Calculated properties

Crystal & Symmetry & Case & Method & Remark & Result \\
\hline
C10H9Cl2HgN3 & P-1 & - & r2SCAN+rVV10 & - & electron density of states mass 1.4 m_e; effective density of conduction states at 300 K 4.1e+19 per cm³; distance to the next conduction band 0.10 eV; hole mass 4.4 m_e; hole density of states mass 4.4 m_e; effective density of valence states at 300 K 2.3e+20 per cm³ \\
BaP2Pd3 & C2/m & - & DFT-r2SCAN & - & resistivity times mean free path along worst axis 37.3 ×10⁻¹⁶ Ω m² \\
Al2CaTe4 & P4/nbm & point defect v_Ca, in the growth that favours it most & r2SCAN+rVV10 with HSE06 band edges & - & formation energy with Fermi level in mid gap 0.63 eV \\
Ni8P & I4/mmm & Pt substituting for Ni (next to 11 Ni and 1 P), 1 in 24 & DFT-r2SCAN & - & substitution energy -0.14 eV \\
Pt4W & I4/m & - & EAM (force field) & without LO-TO splitting & highest zone-center phonon frequency 145 cm-1 \\
N2UV & Pnma & - & DFT-r2SCAN & - & bulk over shear modulus 1.63; longitudinal sound speed 5.88 km/s; transverse sound speed 3.42 km/s; mean sound speed 3.80 km/s; Debye temperature 500 K; minimum lattice thermal conductivity 1.4 W/(m K) \\
trigonal lithium hexafluorozirconate & - & positive charge carriers (holes) & r2SCAN + spin-orbit coupling & The holes are so heavy that they may hop rather than move in bands, which the calculation assumes & Seebeck coefficient at 900 K (doping 1e+18 per cm³) 986 μV/K; Seebeck coefficient at 900 K (doping 1e+19 per cm³) 788 μV/K; Seebeck coefficient at 900 K (doping 1e+20 per cm³) 590 μV/K; Seebeck coefficient at 900 K (doping 1e+21 per cm³) 392 μV/K \\
Au4Ga3La2Si & P-4m2 & - & DFT-r2SCAN & - & mean Bader basin volume (La) 22.3 Å³; mean Bader basin volume (Au) 24.7 Å³; mean Bader basin volume (Ga) 15.4 Å³; mean Bader basin volume (Si) 16.2 Å³ \\
AlAuCaSr & Amm2 & - & DFT-PBEsol & - & volume 28.2 Å³/atom \\
As3P & P-3m1 & - & DFT (LDA) & doubtful: it relaxed to a cell whose proportions differ from the given one's by over 8% & formation energy 0.09 eV/atom \\
LaSbSrTe & R3m & point defect v_Sr & r2SCAN+rVV10 with HSE06 band edges & - & transition level above valence band (+2/-2) 0.31 eV; transition level below conduction band (+2/-2) 0.60 eV \\
C8H20Cl3NPd & C2/m & - & r2SCAN+rVV10 & - & field gradient Vzz (N) 0.28 ×10²¹ V/m²; field gradient's asymmetry (N) 0.87; quadrupole coupling size (N) 0.137 MHz; highest NQR line (N) 0.133 MHz \\